Simulation summary

Ru(0001) on IrSi(011) (MnP structure) by r²SCAN+rVV10 -> work of separation 4.18 J/m^2, effective work of adhesion min(W_sep, 2γ_metal) 4.18 J/m^2, Young's contact angle 73 deg, interfacial distance 1.84 angstrom
Ra2U2O7 (Imma, No. 74) by r²SCAN+U -> net spin moment 0.00 Bohr magnetons per atom
La3Ni2S6 (I4/mmm) by PET-OMat-S (machine-learned potential) -> atomic volume 21.8 A^3/atom
C16H6AuCuF10N2 (P1) by r²SCAN+rVV10 -> Vzz(Cu) -10.9 ×10²¹ V/m², ηQ(Cu) 0.56, magnitude of the Cu quadrupole coupling constant 58.0 MHz, maximum copper nuclear quadrupole resonance (NQR) frequency 30.4 MHz
WC-type molybdenum phosphide, -1% (11-20) biaxial strain by r2SCAN -> average DOS within approximately ±0.2 eV of the Fermi level 0.378 states/eV per atom, ⟨vF⟩ 6.320 10⁵ m/s, E_strain 4.440 meV atom⁻¹, mean biaxial stress (tension positive) -4.960 GPa
LaScSb(001) surface (I4/mmm, No. 139), La termination above Sb by r²SCAN+rVV10 -> sphere-integrated magnetic moment of the topmost lanthanum atoms 0.24 μ_B, sphere-integrated magnetic moment of the topmost scandium atoms 0.67 μ_B
TaV4W5 (P4/mmm, No. 123) by r2SCAN -> imaginary part of the dielectric constant due to interband transitions at 3 eV 20, imaginary part of the dielectric constant due to interband transitions at 5 eV 22
Sr2Mg4InGe3 (P-4m2, No. 115) by r2SCAN -> In 5s orbital occupancy per atom 1.5, normalized first moment of the occupied In 5s projected density of states about EF -5.30 eV, In 5p orbital occupancy per atom 2.8, normalized first moment of the occupied In 5p projected density of states about EF -2.18 eV, Ge 4s orbital occupancy per atom 1.7, normalized first moment of the occupied Ge 4s projected density of states about EF -8.18 eV
amorphous GeAsSeS (atomic ratio Ge:As:Se:S = 5:22:51:22) by r2SCAN (remark: a learned potential made the glass) -> DC dielectric constant 7.848
trigonal Se (P3121), at 600 K by r²SCAN+rVV10 -> median phonon mean free path for heat conduction 5.4 nm, median group velocity of heat-carrying phonons 1.8 km/s, κ-weighted median phonon relaxation time 2.9 ps
BaAu2Al2 (C2/c, No. 15) by r2SCAN -> L* 77, CIELAB a* (+ red, − green) 0.00, color parameter b* 4, C* 4
Fm-3m SrCl2(110) on I222 Ag2BaSnS4(001) by r²SCAN+rVV10 -> work of separation 0.371 J/m^2, shortest distance across the interface 3.00 angstrom, interface dipole -0.702 eV
Ag7Au3In2 (Cmmm, No. 65) by r2SCAN -> imaginary part of the dielectric constant due to interband transitions at 3 eV 2.9, imaginary part of the dielectric constant due to interband transitions at 5 eV 3.5
YHgTl (P-3m1, No. 164) by r2SCAN -> L* 81, CIELAB a* (+ red, − green) 0.00, color parameter b* 1, C* 1
Cs3Tl2NpCl9 (P-3m1, No. 164) by r²SCAN+rVV10 -> CBM effective mass 24.00 m0
FeCoRuAl (F-43m, No. 216) by r2SCAN -> L* 82, CIELAB a* (+ red, − green) -4, color parameter b* 2, C* 5